Computed values

Compound  Symmetry  Functional  Result
YIn₂Ga₂As₅  Immm  PBEsol  cell volume 430.4 Å³; number of atoms in the cell 20
Ga₂ScN₃  Cm  MACE-MPA-0 (machine-learned potential)  cell volume 301.0 Å³; number of formula units Z 4
SrEuGe₂N₄  I-4  r2SCAN  cell volume 227.2 Å³; number of atoms in the cell 16
Au₈Ag  I4/mmm  PBEsol  cell volume (Z = 2) 304.9 Å³